First-principles data

PBE gives AuPd2SrSb [#129] a unit cell volume (Z = 2) of 229.3 Å³.
r²SCAN gives KFeScS3 [P21/m] a unit cell volume of 279.0 Å³ and a number of formula units Z of 2.
r²SCAN predicts that TiAl [P4/nmm] has a unit cell volume (4 atoms) of 65.30 Å³.
PBEsol gives NiAsSe [#71] a conventional cell volume (12 atoms) of 211.9 Å³.
r²SCAN predicts that Sc2HfZr2Pt5 [Cmcm] has a unit-cell volume of 752.8 Å³ and a number of formula units Z of 4.
PBE gives VPbO4 [#141] a volume of the conventional unit cell (Z = 4) of 351.6 Å³.
PW91 gives Ga5InP3Sb3 [#6] a unit cell volume of 313.5 Å³ and a number of atoms in the cell of 12.
PET-MAD-S 1.6 (machine-learned potential) gives CaZn2N2 [P-3m1] a cell volume of 61.45 Å³, a number of formula units Z of 1 and a volume per atom of 12.29 Å³.
r2SCAN+rVV10 gives TlRe3Te4Cl2 [P-1] a volume of the conventional unit cell (Z = 2) of 525.6 Å³ and a volume per atom of 26.28 Å³.
r²SCAN predicts that RhLaSi2 [#62] has a volume of the conventional unit cell of 305.6 Å³ and a number of formula units Z of 4.
r²SCAN predicts that Au8Ag2Cr [#2] has a volume of the unit cell of 190.3 Å³ and a number of atoms in the cell of 11.
PBE predicts that CuMgCa [#62] has a cell volume of 276.1 Å³ and a number of formula units Z of 4.